First-principles data

rock salt UN; vdW-DF2; volume of the unit cell 127.1 Å³; number of atoms in the cell 8
SnGeN2 (space group Ima2); DFT (r2SCAN); unit cell volume 223.0 Å³; number of atoms in the cell 16
Ba<sub>6</sub>ZrSe<sub>5</sub>S<sub>3</sub> (space group Fmm2); vdW-DF3-opt1; cell volume (60 atoms) 2070 Å³
BaSnZr<sub>2</sub>O<sub>6</sub> (space group Pmm2); DFT-PBE; cell volume V 150.7 Å³; number of formula units Z 1
MnCo (space group Pm-3m); DFT (r2SCAN); unit cell volume (Z = 1) 22.92 Å³
La3NTe (space group Cmcm); r2SCAN+rVV10; volume of the conventional unit cell (Z = 4) 558.2 Å³
ordered W<sub>0.75</sub>Mo<sub>0.25</sub>C (space group Amm2); r2SCAN+SOC; volume of the conventional unit cell (16 atoms) 166.2 Å³; volume per atom 10.39 Å³
SrZrVGeO (space group P4/nmm); DFT (r2SCAN); unit cell volume (20 atoms) 347.2 Å³
Ti<sub>2</sub>VB<sub>6</sub> (space group P6/mmm); DFT-PBEsol; unit-cell volume 73.12 Å³; number of formula units Z 1
Na2ScH5 (space group P4/mmm); DFT (r2SCAN); unit cell volume (8 atoms) 127.8 Å³
Fe<sub>2</sub>O<sub>3</sub>(OH) (space group Pmc2<sub>1</sub>); r2SCAN+rVV10; volume of the unit cell (Z = 2) 128.7 Å³
ordered PbS<sub>0.5</sub>Te<sub>0.5</sub> (space group Pmc2<sub>1</sub>); PET-OMat-S (machine-learned potential); volume of the unit cell 306.2 Å³; number of atoms in the cell 8
Zr<sub>3</sub>NbN<sub>4</sub> (space group I4/mmm); PET-OMAD-S (machine-learned potential); unit cell volume (16 atoms) 183.2 Å³
InAl<sub>4</sub>N<sub>3</sub>As<sub>2</sub> (space group I-4m2); PET-OMAD-S (machine-learned potential); cell volume 303.2 Å³; number of atoms in the cell 20
CaAg<sub>2</sub> (space group Imma); DFT (r2SCAN); conventional cell volume 276.1 Å³; number of formula units Z 4
BaAlGa (space group P-6m2); DFT-PBEsol; volume of the conventional unit cell (3 atoms) 86.53 Å³; volume per atom 28.84 Å³
AuSbS2 (space group Pnma); HSE06+D3; cell volume 367.8 Å³; number of atoms in the cell 16
InSiS<sub>3</sub> (space group C2/m); PET-MAD-S 1.6+D3(BJ) (machine-learned potential); volume of the conventional unit cell (20 atoms) 431.7 Å³; volume per atom 21.58 Å³
ZnInPS (space group R3m); r2SCAN+rVV10; cell volume V (hexagonal axes, 12 atoms) 272.0 Å³
InVO<sub>3</sub> (space group P-1); r2SCAN+U; unit cell volume (80 atoms) 940.0 Å³
Ag<sub>2</sub>CuAl<sub>3</sub> (space group P-3m1); PET-OMat-S (machine-learned potential); unit cell volume 93.48 Å³; number of formula units Z 1; volume per atom 15.58 Å³
Li<sub>2</sub>TaNbO<sub>6</sub> (space group R3); MACE-MPA-0 (machine-learned potential); unit-cell volume (hexagonal axes) 329.3 Å³; number of formula units Z 3
Ir2NiSi6 (space group I4/mmm); DFT-PBEsol; unit cell volume 260.7 Å³; number of atoms in the cell 18
WMoO<sub>6</sub> (space group I4/mmm); DFT-PBEsol; unit cell volume 438.7 Å³; number of formula units Z 4
ZrW<sub>4</sub>Cu (space group P4/nmm); DFT (r2SCAN); unit-cell volume 194.0 Å³; number of atoms in the cell 12; volume per atom 16.17 Å³
ordered Rb<sub>0.5</sub>Li<sub>0.5</sub>LuO<sub>2</sub> (space group Amm2); r2SCANh; unit cell volume 231.4 Å³; number of atoms in the cell 16
RhCu2Ga (space group P4/mmm); SCAN; unit cell volume (4 atoms) 50.23 Å³
Li<sub>2</sub>CdGeS<sub>3</sub>Se (space group Cm); PET-OMat-S (machine-learned potential); unit cell volume 360.6 Å³; number of formula units Z 2
Ba<sub>4</sub>Ga<sub>4</sub>SnSe<sub>12</sub> (space group P-42<sub>1</sub>c); r2SCAN+D4; cell volume V (42 atoms) 1220 Å³; volume per atom 29.04 Å³
Sc3GeTe2 (space group P-3m1); AM05; conventional cell volume 139.4 Å³; number of formula units Z 1
spinel MnCr<sub>2</sub>O<sub>4</sub>; r2SCAN+U; cell volume V 603.7 Å³; number of atoms in the cell 56; volume per atom 10.78 Å³
SrPb<sub>2</sub>SeS<sub>2</sub> (space group Immm); r2SCAN+rVV10; volume of the conventional unit cell (Z = 2) 331.1 Å³